Calculated properties

1. tetragonal Fr5AgO2Te in P4/mmm, no. 123: r²SCAN+rVV10 nearest-neighbour bond length d(Ag–O) 2.01 angstrom, nearest-neighbour bond length d(Fr–O) 2.96 angstrom, nearest-neighbour bond length d(Fr–Te) 4.03 angstrom
2. hexagonal YMgAu in P-62m, no. 189: DFT-r2SCAN mean net atomic charge of Y from Bader analysis 1.66 e, mean net atomic charge of Mg from Bader analysis 1.39 e, mean net atomic charge of Au from Bader analysis -3.04 e
3. tetragonal Ba2La2Cu2Ti2O11 in P4/mmm, no. 123: DFT-r2SCAN splitting between the top valence band and the next same-spin band 0.00 eV
4. ullmannite-type BiIrS, CB electrons: r²SCAN+SOC (remark: The undoped crystal's own electrons and holes change the coefficient by 10 μV/K or more up to 10¹⁸ per cm³ at 600 K and up to 10¹⁹ at 900 K, and the second set's often at heavier doping and lower temperature too. Those values hang on the gap, and on giving electrons and holes the same relaxation time. r2SCAN usually makes a gap too narrow. HSE06 gives these bands a gap of 1.20 eV) S at carrier concentration 1e+18 cm⁻³ and T = 300 K -548 uV/K, S at carrier concentration 1e+19 cm⁻³ and T = 300 K -352 uV/K, S at carrier concentration 1e+20 cm⁻³ and T = 300 K -175 uV/K, S at carrier concentration 1e+21 cm⁻³ and T = 300 K -80 uV/K
5. Co2Al3Si in Fd-3m: DFT-r2SCAN real permittivity ε′ at 633 nm 2.8, dielectric loss factor ε″ at 633 nm wavelength 20
6. monoclinic CsCrP2S7 in C2, no. 5: HISS theoretical E_gap 3.45 eV
7. orthorhombic Y3AsO6 in Cmc21, no. 36: DFT-r2SCAN number of 4d electrons per yttrium atom in filled states 1.2, occupied Y 4d band center relative to the valence band maximum -3.27 eV, number of 4s electrons per arsenic atom in filled states 1.3, occupied As 4s band center relative to the valence band maximum -7.36 eV, number of 4p electrons per arsenic atom in filled states 1.7, occupied As 4p band center relative to the valence band maximum -4.56 eV
8. trigonal Rb3Na2PuF9 in P-3m1, no. 164: DFT-r2SCAN theoretical minimum vertical gap between the valence and conduction bands 1.47 eV, theoretical band gap with SOC 1.51 eV
9. La2Rh4PtAs3 in P-4m2: DFT-r2SCAN theoretical band gap with SOC 0.00 eV
10. orthorhombic Mg2CoRuP2 in Ibam, no. 72: DFT-r2SCAN Co 3d partial density of states at the Fermi level per eV per Co atom 0.61, Ru 4d partial density of states at the Fermi level per eV per Ru atom 0.77, P 3p partial density of states at the Fermi level per eV per P atom 0.34
11. tetragonal KEuCu2Te4 in P4mm, no. 99: r²SCAN+rVV10 average Bader volume per K atom 20.8 Å³, average Bader volume per Eu atom 20.1 Å³, average Bader volume per Cu atom 15.3 Å³, average Bader volume per Te atom 35.7 Å³
12. Na2TlNbO4 in I-42m, +1% biaxial strain in the (110) plane: mBJ harmonic average of the effective mass of holes over crystal directions 2.277 m₀
13. rhombohedral Mn3Ge2 in R-3m, no. 166: DFT-r2SCAN K0 73 GPa
14. orthorhombic La2RhAu3 in Pmm2, no. 25: DFT-r2SCAN crystal density 11.1 g/cm3
15. rhombohedral YZrTe2 in R-3m, no. 166: DFT-r2SCAN chroma C* 42, lightness index L* 75, a* 1, color coordinate b* 42, lowest of the three principal plasma energies 2.18 eV, ratio of the second-largest to the largest principal plasma energy 0.72
16. cubic Y6AlSnC2 in Fm-3m, no. 225: MACE-MPA-0 (machine-learned potential) longitudinal wave speed cL in a polycrystal 5.681 km/s, vt (polycrystal) 3.498 km/s, ΘD (elastic) 402.7 K
17. monoclinic La6BiAs3Te2 in C2/m, no. 12: r²SCAN+rVV10 mean net atomic charge of La from Bader analysis 1.60 e, mean net atomic charge of Bi from Bader analysis -1.55 e, mean net atomic charge of As from Bader analysis -1.78 e, mean net atomic charge of Te from Bader analysis -1.35 e
18. V6IrAs in Pm-3: DFT-r2SCAN net spin moment 0.00 μB per atom
19. tetragonal GdRh2B2C in I4/mmm, no. 139: DFT-PBEsol λep (minority spin) 0.35, spin-resolved λtr for the minority channel 0.37
20. half-Heusler ZrPdSn, CB electrons: HSE06+SOC maximum power factor per unit relaxation time (PF/τ) at 300 K 13 ×10¹⁰ W/(m K² s), maximum power factor per unit relaxation time (PF/τ) at 600 K 34 ×10¹⁰ W/(m K² s), maximum power factor per unit relaxation time (PF/τ) at 900 K 59 ×10¹⁰ W/(m K² s)
21. rhombohedral BaRu(BO3)2 in R-3, no. 148: DFT-r2SCAN (remark: has imaginary modes) frequency of the most unstable phonon mode -229 cm-1, highest lattice vibrational frequency 1341 cm-1, highest LO phonon frequency at Γ 1341 cm-1
22. hexagonal MgPtO3 in P6322, no. 182: DFT-PBEsol harmonic average of the effective mass of holes over crystal directions 2.550 m₀, arithmetic mean of the Voigt and Reuss shear moduli 39.23 GPa, isotropic Young's modulus in the Voigt–Reuss–Hill (VRH) scheme 105.9 GPa, C11 166.7 GPa, C12 76.81 GPa
23. tetragonal Y2HfAg in P4/mmm, no. 123: DFT-r2SCAN G 33.2 GPa, elastic modulus (E) 85.8 GPa, Poisson's ratio (μ) 0.29, crystal density 7.64 g/cm3, bulk modulus −V(∂P/∂V) 68.1 GPa, universal anisotropy index (5G_V/GR + KV/KR − 6) 0.89
24. orthorhombic SbOF (antimony(III) oxyfluoride) in Pnma, no. 62: r²SCAN+rVV10 shifted to the HSE06 gap direct absorption onset at α = 1 μm⁻¹ 4.32 eV, theoretical optical absorption onset relative to Eg 0.26 eV, direct absorption onset at α = 10 μm⁻¹ 5.27 eV, optical absorption coefficient for vertical transitions at a wavelength of 589 nm 0.00 per μm, ideal solar conversion efficiency of a 0.5 micron thick PV cell without phonon-assisted absorption 0.0 %
25. Mg2Pt3Ga2 in R-3m, In substituting for Ga, 1 in 14: DFT-PBEsol N(E) within ~0.4 eV of EF 0.242 states/eV per atom
26. tetragonal MgCd2S3 in I-4m2, no. 119, uniaxial [001] strain of +0.5%: DFT-r2SCAN mean lateral strain ε_lat -0.208 %
27. rhombohedral K2PuW3O12 in R-3m, no. 166: DFT-r2SCAN ab-plane hole mass 7.4 m₀, hole effective mass along [001] 1.7 m₀
28. tetragonal Sc4Mg3Co in P4/mmm, no. 123: DFT-r2SCAN Sc 3d partial density of states at the Fermi level per eV per Sc atom 0.81, Co 3d partial density of states at the Fermi level per eV per Co atom 0.14
29. SrCu2GeS4 in Pmn21: DFT-r2SCAN formation energy relative to the convex hull 53 meV/atom, atomization energy per atom 4.05 eV atom⁻¹, crystal density 4.06 g/cm3 [experiment: SrCu2GeS4 (trigonal): density = 4.12 g/cm³ (calculated from X-ray cell)]
30. tetragonal Nb14WFe in P4/mmm, no. 123: DFT-r2SCAN Nb 4d partial density of states at the Fermi level per eV per Nb atom 0.94, W 5d partial density of states at the Fermi level per eV per W atom 0.74, Fe 3d partial density of states at the Fermi level per eV per Fe atom 1.10
31. hexagonal Y3AgSiS7 in P63, no. 173, at a temperature of 300 K: DFT-r2SCAN median mean free path Λ of thermal energy carriers 20 nm, median vg of heat-carrying phonons 2.5 km/s, median heat-carrier lifetime 7.6 ps
32. rhombohedral Ba2Pd6GaSb in R-3m, no. 166: DFT-r2SCAN barium electric field gradient (Vzz) -5.40 ×10²¹ V/m², EFG asymmetry parameter η at the Ba site 0.00, absolute value of the nuclear quadrupole coupling constant of barium 30.8 MHz, highest Ba NQR frequency 15.4 MHz, palladium electric field gradient (Vzz) -10.5 ×10²¹ V/m², EFG asymmetry parameter η at the Pd site 0.76